Calculated properties

orthorhombic Ba1 Cu1 S2 Te1 Y1 (Cmcm) by r²SCAN+rVV10 shifted to the HSE06 gap => computed onset above band gap 1.03 eV, onset of direct absorption at 10 per μm 3.41 eV, direct absorption at 589 nm 0.61 per μm, efficiency of an ideal solar cell 0.5 μm thick by direct absorption 12.5 %
WRu7 (P-6m2), (10-11) surface, ending in 2 Ru over 2 Ru and WRu by r2SCAN meta-GGA => work function 4.52 eV
orthorhombic Eu1 Rb1 S3 Zn1 (Cmcm) by r²SCAN+rVV10 => magnetisation 0.45 T, spin polarisation at Fermi level 100 %
Co2PdPt5 (I4/mmm), +1.2% uniaxial strain along [001] by r2SCAN meta-GGA => lowest optical phonon at the zone centre (negative if imaginary) 61.85 cm⁻¹
tetragonal AlGaAs₂(112) [zincblende (110)]/tetragonal Ga₂AsP(112) [zincblende (110)] stack, lattice match 3 by r²SCAN+rVV10 with dielectric-dependent hybrid r²SCAN band edges (remark: not checked against measurements) => valence offset (film less substrate) -0.08 eV, conduction offset (film less substrate) -0.07 eV
α-Sm (R3̄m) by r²SCAN+rVV10 (remark: 4f moments left out) => spin moment of Sm 0.21 μB; vs experiment: ordered moment = 0.1 μB (rhombohedral, for Sm)
crystalline TaTiC₂–ZrO₂ interface, with 7 interfacial O atoms per nm² by r2SCAN meta-GGA (remark: a learned potential made the glass) => work function of the parted electrode 5.330 eV
FePtAs6 (C2/m) by r2SCAN meta-GGA => volume 18.5 Å³ per atom
hexagonal Cu2 Ga3 Y1 (P6/mmm) by r2SCAN meta-GGA => states at the Fermi level 0.25 per eV per atom
tetragonal Ag9 Ga1 Zn2 (P4/mmm), neutral zinc-on-silver antisite defect (Zn_Ag) (site 4 of 4), vs. pure elements, 24 atoms/cell by BEEF-vdW (remark: doubtful: it includes the strain energy of another functional's geometry) => formation energy -0.17 eV
tetragonal ordered AgGa₀.₅Al₀.₅Se₂ (I4̄), (110)-oriented surface, Se-terminated, with AgGa beneath, from the bulk band edges by r²SCAN+rVV10 => surface electron affinity 4.51 eV
Mg2HgZnTe4 (Pmm2) by DFT (PBEsol) (remark: doubtful) => static dielectric constant 11.7